DFT results

At the PET-OMat-S (machine-learned potential) level, NiLi2CuO4 (space group P2/m) shows a conventional cell volume of 71.32 Å³, a number of atoms in the cell of 8 and a volume per atom of 8.915 Å³.
At the r2SCAN-L level, In8P4As3Sb (space group P3m1) shows a conventional cell volume of 449.0 Å³ and a number of formula units Z of 1.
At the r²SCAN level, orthorhombic Cu2Al2Si3P7 (space group Imm2) shows a conventional cell volume of 518.0 Å³ and a number of formula units Z of 2.
At the r2SCAN+D3 level, orthorhombic Ba2YInTe5 (space group Cmc2_1) shows a conventional cell volume (Z = 4) of 1306 Å³.
At the r²SCAN level, orthorhombic VWB2 (space group Pmc2_1) shows a conventional cell volume (Z = 2) of 77.44 Å³.
According to SevenNet-0 (machine-learned potential), trigonal Sb2CuCS2 (space group P3m1) (remark: doubtful: it relaxed to a cell whose proportions differ from the given one's by over 8%) has a conventional cell volume (6 atoms) of 113.0 Å³ and a volume per atom of 18.84 Å³.
At the GGA-PBEsol level, monoclinic MgCd2Te3 (space group Cc) shows a conventional cell volume (24 atoms) of 814.3 Å³.
At the r²SCAN level, monoclinic In2Al2P3Sb (space group Cm) shows a conventional cell volume of 400.1 Å³, a number of formula units Z of 2 and a volume per atom of 25.01 Å³.
At the HISS+SOC level, rhombohedral Sn2Hg2ZnS5 (space group R3m) shows a conventional cell volume (hexagonal axes) of 830.3 Å³ and a number of atoms in the cell of 30.
According to AM05, Ni2SiO4 (space group Fd-3m) has a conventional cell volume (56 atoms) of 516.3 Å³ and a volume per atom of 9.220 Å³.
According to GGA-PBE, monoclinic Pb2GeSiO8 (space group C2/m) has a conventional cell volume (24 atoms) of 279.4 Å³.
At the rVV10 level, trigonal Li2ThBr6 (space group P-31m) shows a conventional cell volume (Z = 1) of 263.9 Å³ and a volume per atom of 29.33 Å³.
At the r²SCAN level, hexagonal PbMo3Se3 (space group P6_3/m) shows a conventional cell volume of 298.9 Å³, a number of atoms in the cell of 14 and a volume per atom of 21.35 Å³.
At the PET-OMat-S+D3(BJ) (machine-learned potential) level, trigonal AgAuI2 (space group P3m1) shows a conventional cell volume of 243.3 Å³ and a number of formula units Z of 2.
At the r2SCAN+rVV10 level, Sc2CCl2 (space group R-3m) shows a conventional cell volume (hexagonal axes) of 269.7 Å³, a number of atoms in the cell of 15 and a volume per atom of 17.98 Å³.
At the r2SCAN+U level, orthorhombic FePdPtScO6 (space group Cccm) shows a conventional cell volume (40 atoms) of 449.2 Å³ and a volume per atom of 11.23 Å³.